DFT results

We ran r2SCAN+U+rVV10 on Sr$_{2}$CrCl$_{6}$ (space group P2$_{1}$/c, No. 14) and found that its electric field gradient (EFG) V$_{zz}$ at strontium nuclei is -2.69 ×10²¹ V/m², its electric field gradient asymmetry η at the strontium nucleus is 0.76, its absolute value of the nuclear quadrupole coupling constant of strontium is 19.9 MHz, its highest nuclear quadrupole resonance frequency of strontium is 3.15 MHz, its electric field gradient (EFG) V$_{zz}$ at chromium nuclei is -6.84 ×10²¹ V/m² and its electric field gradient asymmetry η at the chromium nucleus is 0.26.
When CaNiAsN (space group P4/nmm, No. 129) is calculated with r2SCAN, the electric field gradient (EFG) V$_{zz}$ at calcium nuclei is 0.87 ×10²¹ V/m², the electric field gradient asymmetry η at the calcium nucleus is 0.00, the absolute value of the nuclear quadrupole coupling constant of calcium is 0.863 MHz, the highest nuclear quadrupole resonance frequency of calcium is 0.185 MHz, the electric field gradient (EFG) V$_{zz}$ at nickel nuclei is -2.23 ×10²¹ V/m² and the electric field gradient asymmetry η at the nickel nucleus is 0.00.
When UPtAl (space group P$\bar{6}$2m, No. 189) is calculated with r2SCAN, the electric field gradient (EFG) V$_{zz}$ at aluminum nuclei is -1.16 ×10²¹ V/m², the absolute value of the nuclear quadrupole coupling constant of aluminum is 4.11 MHz and the highest nuclear quadrupole resonance frequency of aluminum is 1.23 MHz.
We ran r2SCAN on Sr$_{2}$NiH$_{6}$ (space group Cmce, No. 64) and found that its electric field gradient (EFG) V$_{zz}$ at strontium nuclei is -0.28 ×10²¹ V/m², its electric field gradient asymmetry η at the strontium nucleus is 0.37, its absolute value of the nuclear quadrupole coupling constant of strontium is 2.03 MHz, its highest nuclear quadrupole resonance frequency of strontium is 0.335 MHz, its electric field gradient (EFG) V$_{zz}$ at nickel nuclei is 2.82 ×10²¹ V/m² and its electric field gradient asymmetry η at the nickel nucleus is 0.21.
We ran r2SCAN on Y$_{3}$Rh$_{2}$Al$_{9}$ (space group Immm, No. 71) and found that its electric field gradient (EFG) V$_{zz}$ at rhodium nuclei is -4.55 ×10²¹ V/m² and its electric field gradient asymmetry η at the rhodium nucleus is 0.67.
We ran r2SCAN on LiAcAsH (space group P4/nmm) and found that its electric field gradient (EFG) V$_{zz}$ at arsenic nuclei is 5.33 ×10²¹ V/m², its electric field gradient asymmetry η at the arsenic nucleus is 0.00, its absolute value of the nuclear quadrupole coupling constant of arsenic is 40.1 MHz, its highest nuclear quadrupole resonance frequency of arsenic is 20.0 MHz, its electric field gradient (EFG) V$_{zz}$ at hydrogen nuclei is -0.017 ×10²¹ V/m² and its electric field gradient asymmetry η at the hydrogen nucleus is 0.00.
When ordered Hf$_{0.75}$Ti$_{0.25}$O$_{2}$ (space group P$\bar{1}$, No. 2) is calculated with r2SCAN, the electric field gradient (EFG) V$_{zz}$ at titanium nuclei is 2.96 ×10²¹ V/m², the electric field gradient asymmetry η at the titanium nucleus is 0.28, the absolute value of the nuclear quadrupole coupling constant of titanium is 17.7 MHz and the highest nuclear quadrupole resonance frequency of titanium is 3.76 MHz.
We ran r2SCAN on Ra3In2UO9 (space group P-3m1) and found that its electric field gradient (EFG) V$_{zz}$ at indium nuclei is 1.65 ×10²¹ V/m², its electric field gradient asymmetry η at the indium nucleus is 0.00, its absolute value of the nuclear quadrupole coupling constant of indium is 30.9 MHz, its highest nuclear quadrupole resonance frequency of indium is 5.14 MHz, its electric field gradient (EFG) V$_{zz}$ at uranium nuclei is 3.47 ×10²¹ V/m² and its electric field gradient asymmetry η at the uranium nucleus is 0.00.
We ran r2SCAN on Fe7Zn (space group Fm-3m) and found that its electric field gradient (EFG) V$_{zz}$ at zinc nuclei is 0.00 ×10²¹ V/m².
We ran r2SCAN+U on tetragonal RbCrF$_{3}$ perovskite and found that its electric field gradient (EFG) V$_{zz}$ at rubidium nuclei is -0.27 ×10²¹ V/m², its electric field gradient asymmetry η at the rubidium nucleus is 0.00, its absolute value of the nuclear quadrupole coupling constant of rubidium is 0.869 MHz, its highest nuclear quadrupole resonance frequency of rubidium is 0.435 MHz, its electric field gradient (EFG) V$_{zz}$ at chromium nuclei is -4.29 ×10²¹ V/m² and its electric field gradient asymmetry η at the chromium nucleus is 0.03.
We ran r2SCAN+rVV10 on Ba3LaInSe6 (space group R-3c) and found that its electric field gradient (EFG) V$_{zz}$ at selenium nuclei is 12.4 ×10²¹ V/m² and its electric field gradient asymmetry η at the selenium nucleus is 0.20.
We ran r2SCAN+rVV10 on RbLiCeCl6 (space group P-31c) and found that its electric field gradient (EFG) V$_{zz}$ at rubidium nuclei is -1.84 ×10²¹ V/m², its electric field gradient asymmetry η at the rubidium nucleus is 0.00, its absolute value of the nuclear quadrupole coupling constant of rubidium is 5.95 MHz, its highest nuclear quadrupole resonance frequency of rubidium is 2.98 MHz, its electric field gradient (EFG) V$_{zz}$ at lithium nuclei is -0.015 ×10²¹ V/m² and its electric field gradient asymmetry η at the lithium nucleus is 0.00.
We ran r2SCAN on Ba$_{2}$Pt$_{6}$SnSi (space group C2/m, No. 12) and found that its electric field gradient (EFG) V$_{zz}$ at barium nuclei is 4.43 ×10²¹ V/m², its electric field gradient asymmetry η at the barium nucleus is 0.46, its absolute value of the nuclear quadrupole coupling constant of barium is 25.3 MHz, its highest nuclear quadrupole resonance frequency of barium is 13.1 MHz, its electric field gradient (EFG) V$_{zz}$ at tin nuclei is -16.8 ×10²¹ V/m² and its electric field gradient asymmetry η at the tin nucleus is 0.22.
When CsTb2Ag3Se5 (space group Cmcm) is calculated with r2SCAN+rVV10, the electric field gradient (EFG) V$_{zz}$ at cesium nuclei is 6.16 ×10²¹ V/m², the electric field gradient asymmetry η at the cesium nucleus is 0.06, the absolute value of the nuclear quadrupole coupling constant of cesium is 0.511 MHz and the highest nuclear quadrupole resonance frequency of cesium is 0.109 MHz.
When Mg$_{14}$NiCrO$_{16}$ (space group Pmmm, No. 47) is calculated with r2SCAN+U, the electric field gradient (EFG) V$_{zz}$ at nickel nuclei is -6.87 ×10²¹ V/m², the electric field gradient asymmetry η at the nickel nucleus is 0.27, the absolute value of the nuclear quadrupole coupling constant of nickel is 26.9 MHz, the highest nuclear quadrupole resonance frequency of nickel is 13.6 MHz, the electric field gradient (EFG) V$_{zz}$ at chromium nuclei is -9.12 ×10²¹ V/m² and the electric field gradient asymmetry η at the chromium nucleus is 0.49.
When orthorhombic AISe is calculated with r2SCAN+rVV10, the electric field gradient (EFG) V$_{zz}$ at silver nuclei is 1.68 ×10²¹ V/m², the electric field gradient asymmetry η at the silver nucleus is 0.73, the electric field gradient (EFG) V$_{zz}$ at indium nuclei is -1.08 ×10²¹ V/m², the electric field gradient asymmetry η at the indium nucleus is 0.58, the absolute value of the nuclear quadrupole coupling constant of indium is 20.2 MHz and the highest nuclear quadrupole resonance frequency of indium is 3.27 MHz.
When PdSbF6 (space group Fm-3m) is calculated with r2SCAN, the electric field gradient (EFG) V$_{zz}$ at palladium nuclei is 0.00 ×10²¹ V/m², the electric field gradient (EFG) V$_{zz}$ at antimony nuclei is 0.00 ×10²¹ V/m², the electric field gradient (EFG) V$_{zz}$ at fluorine nuclei is 18.4 ×10²¹ V/m² and the electric field gradient asymmetry η at the fluorine nucleus is 0.00.
We ran r2SCAN on Li$_{3}$ClF$_{2}$ (space group Immm, No. 71) and found that its electric field gradient (EFG) V$_{zz}$ at chlorine nuclei is -1.66 ×10²¹ V/m², its electric field gradient asymmetry η at the chlorine nucleus is 0.60, its absolute value of the nuclear quadrupole coupling constant of chlorine is 3.27 MHz, its highest nuclear quadrupole resonance frequency of chlorine is 1.73 MHz, its electric field gradient (EFG) V$_{zz}$ at fluorine nuclei is 0.52 ×10²¹ V/m² and its electric field gradient asymmetry η at the fluorine nucleus is 0.10.
When TlNdTe$_{2}$ (space group R$\bar{3}$m, No. 166) is calculated with r2SCAN+rVV10, the electric field gradient (EFG) V$_{zz}$ at thallium nuclei is -2.22 ×10²¹ V/m², the electric field gradient asymmetry η at the thallium nucleus is 0.00, the electric field gradient (EFG) V$_{zz}$ at tellurium nuclei is 3.01 ×10²¹ V/m² and the electric field gradient asymmetry η at the tellurium nucleus is 0.00.
When Sc$_{6}$CP$_{3}$ (space group P2$_{1}$/c, No. 14) is calculated with r2SCAN, the electric field gradient (EFG) V$_{zz}$ at carbon nuclei is 0.56 ×10²¹ V/m² and the electric field gradient asymmetry η at the carbon nucleus is 0.91.
When Hf3Zr3MnBi2 (space group P-62m) is calculated with r2SCAN, the electric field gradient (EFG) V$_{zz}$ at bismuth nuclei is 3.33 ×10²¹ V/m², the electric field gradient asymmetry η at the bismuth nucleus is 0.16, the absolute value of the nuclear quadrupole coupling constant of bismuth is 34.0 MHz and the highest nuclear quadrupole resonance frequency of bismuth is 5.66 MHz.
When V4Fe (space group C2/m) is calculated with r2SCAN, the electric field gradient (EFG) V$_{zz}$ at iron nuclei is 0.94 ×10²¹ V/m² and the electric field gradient asymmetry η at the iron nucleus is 0.71.
When Pb2UCl8 (space group C2/m) is calculated with r2SCAN+rVV10, the electric field gradient (EFG) V$_{zz}$ at lead nuclei is -15.7 ×10²¹ V/m² and the electric field gradient asymmetry η at the lead nucleus is 0.79.
When LaIr$_{2}$B$_{2}$N (space group I4/mmm, No. 139) is calculated with r2SCAN, the electric field gradient (EFG) V$_{zz}$ at lanthanum nuclei is -9.11 ×10²¹ V/m², the electric field gradient asymmetry η at the lanthanum nucleus is 0.00, the absolute value of the nuclear quadrupole coupling constant of lanthanum is 45.4 MHz, the highest nuclear quadrupole resonance frequency of lanthanum is 9.73 MHz and the electric field gradient asymmetry η at the boron nucleus is 0.00.
When Rb3LiCd2H8 (space group P-3m1) is calculated with r2SCAN, the electric field gradient (EFG) V$_{zz}$ at lithium nuclei is -0.021 ×10²¹ V/m², the electric field gradient asymmetry η at the lithium nucleus is 0.00, the absolute value of the nuclear quadrupole coupling constant of lithium is 0.021 MHz, the highest nuclear quadrupole resonance frequency of lithium is 0.010 MHz, the electric field gradient (EFG) V$_{zz}$ at cadmium nuclei is -8.45 ×10²¹ V/m² and the electric field gradient asymmetry η at the cadmium nucleus is 0.00.
We ran r2SCAN on thallium tetrafluoroberyllate (space group Pnma, No. 62) and found that its electric field gradient (EFG) V$_{zz}$ at beryllium nuclei is -0.072 ×10²¹ V/m², its electric field gradient asymmetry η at the beryllium nucleus is 1, its absolute value of the nuclear quadrupole coupling constant of beryllium is 0.093 MHz and its highest nuclear quadrupole resonance frequency of beryllium is 0.053 MHz.
When BaRhZn3 (space group Imma) is calculated with r2SCAN, the electric field gradient (EFG) V$_{zz}$ at barium nuclei is -2.71 ×10²¹ V/m², the electric field gradient asymmetry η at the barium nucleus is 0.00, the absolute value of the nuclear quadrupole coupling constant of barium is 15.4 MHz, the highest nuclear quadrupole resonance frequency of barium is 7.72 MHz, the electric field gradient (EFG) V$_{zz}$ at rhodium nuclei is 2.13 ×10²¹ V/m² and the electric field gradient asymmetry η at the rhodium nucleus is 1.
We ran r2SCAN+rVV10 on BaAlSbS$_{4}$ (space group P2$_{1}$/m, No. 11) and found that its electric field gradient (EFG) V$_{zz}$ at barium nuclei is -5.37 ×10²¹ V/m², its electric field gradient asymmetry η at the barium nucleus is 0.99, its absolute value of the nuclear quadrupole coupling constant of barium is 30.6 MHz, its highest nuclear quadrupole resonance frequency of barium is 17.6 MHz, its electric field gradient (EFG) V$_{zz}$ at aluminum nuclei is -1.65 ×10²¹ V/m² and its electric field gradient asymmetry η at the aluminum nucleus is 0.22.
We ran r2SCAN on Y2NiRh2 (space group Immm) and found that its electric field gradient (EFG) V$_{zz}$ at yttrium nuclei is -4.63 ×10²¹ V/m², its electric field gradient asymmetry η at the yttrium nucleus is 0.88, its electric field gradient (EFG) V$_{zz}$ at nickel nuclei is 1.26 ×10²¹ V/m², its electric field gradient asymmetry η at the nickel nucleus is 0.56, its absolute value of the nuclear quadrupole coupling constant of nickel is 4.93 MHz and its highest nuclear quadrupole resonance frequency of nickel is 2.59 MHz.
When C$_{6}$H$_{4}$CdN$_{2}$O$_{4}$S$_{3}$ (space group P2$_{1}$2$_{1}$2$_{1}$, No. 19) is calculated with r2SCAN+rVV10, the electric field gradient (EFG) V$_{zz}$ at cadmium nuclei is 6.84 ×10²¹ V/m² and the electric field gradient asymmetry η at the cadmium nucleus is 0.59.
We ran r2SCAN on AlTi3N2 (space group P63/mmc) and found that its electric field gradient (EFG) V$_{zz}$ at aluminum nuclei is -4.00 ×10²¹ V/m², its electric field gradient asymmetry η at the aluminum nucleus is 0.00, its absolute value of the nuclear quadrupole coupling constant of aluminum is 14.2 MHz, its highest nuclear quadrupole resonance frequency of aluminum is 4.25 MHz, its electric field gradient (EFG) V$_{zz}$ at nitrogen nuclei is 0.18 ×10²¹ V/m² and its electric field gradient asymmetry η at the nitrogen nucleus is 0.00.
When TaNiIr (space group P6$_{3}$/mmc, No. 194) is calculated with r2SCAN, the electric field gradient (EFG) V$_{zz}$ at tantalum nuclei is 15.4 ×10²¹ V/m², the electric field gradient asymmetry η at the tantalum nucleus is 0.00, the absolute value of the nuclear quadrupole coupling constant of tantalum is 1182 MHz, the highest nuclear quadrupole resonance frequency of tantalum is 253 MHz, the electric field gradient (EFG) V$_{zz}$ at nickel nuclei is -0.63 ×10²¹ V/m² and the electric field gradient asymmetry η at the nickel nucleus is 0.00.